HSE predicts that LiAl(SeO$_4$)$_2$ (C2/m) has a theoretical E$_g$ of 5.21 eV.

HSE gives C4H8Br4Si (P-421c) a theoretical E$_g$ of 5.48 eV.

HSE03+SOC predicts that Cd5STe4 (R3m) (on the lattice of Hg5STe4) has a theoretical E$_g$ of 0.65 eV.

LDA predicts that CaPd$_4$O$_8$ (R-3m) (on the lattice of CaNi4O8) has a theoretical E$_g$ of 0.00 eV.

HSE gives LiMnMoO$_4$F (P-1) a theoretical E$_g$ of 3.38 eV.

HSE predicts that RaHgF$_4$ (C2/c) has a theoretical E$_g$ of 4.36 eV.

GW (G₀W₀@r2SCAN) predicts that AgMg(CO3)2 (P-1) has a theoretical E$_g$ of 2.31 eV.

HSE predicts that AuTe2F (Cm) has a theoretical E$_g$ of 0.00 eV.

HSE12 predicts that Co$_3$Al$_2$Si (P4/mmm) has a theoretical E$_g$ of 0.00 eV.

HSE predicts that CoNb$_3$Te$_8$ (P-6m2) has a theoretical E$_g$ of 0.00 eV.

HSE06+D3(BJ) predicts that Hf3SSeTe4 (P3m1) (under an applied pressure of 2 GPa) has a theoretical E$_g$ of 0.00 eV.

GGA-PBEsol gives AgSn$_5$Sb$_4$ (I4/mmm) a theoretical E$_g$ of 0.00 eV.

HSE gives C$_9$H$_7$Mo$_2$N$_7$O$_6$ (P-1) a theoretical E$_g$ of 3.00 eV.

r²SCAN predicts that Ni$_5$InSb (P4/mmm) has a theoretical E$_g$ of 0.00 eV.

r²SCAN predicts that gahnite (ZnAl$_2$O$_4$) (+1% uniaxial strain along [110], other dimensions held) has a theoretical E$_g$ of 4.66 eV.

r²SCAN predicts that CsAu$_2$F$_3$ (Immm) (remark: doubtful: the gap is so narrow that the bands may be crossed or inverted) has a theoretical E$_g$ of 0.10 eV.

SCAN+rVV10 gives Sn$_3$Ge$_2$CPb$_2$ (R3m) a theoretical E$_g$ of 0.00 eV.

HSE gives YbBr2 (Pnnm) a theoretical E$_g$ of 3.18 eV.

r²SCAN gives Nb$_6$NiAl$_2$ (P-62m) a theoretical E$_g$ of 0.00 eV.

HSE gives RbFeCl3·2H2O (Pcca, #54) a theoretical E$_g$ of 4.06 eV.

HSE predicts that CaHg3As6O18Br2 (P-1) has a theoretical E$_g$ of 2.93 eV.

r2SCAN+SOC predicts that GdLuO$_3$ (P-3m1) (2 + 2 superlattice) has a theoretical E$_g$ of 4.36 eV.

HSEsol+SOC gives D019 MoIr$_3$ a theoretical E$_g$ of 0.00 eV.

r2SCAN+rVV10 gives 1T-SnSe$_2$ (P-3m1) a theoretical E$_g$ of 0.90 eV. Experimentally, SnSe2 (P-3m1) has a band gap of 0.97 eV (CdI2 type, single crystal, 300 K, indirect, forbidden transitions, optical absorption edge).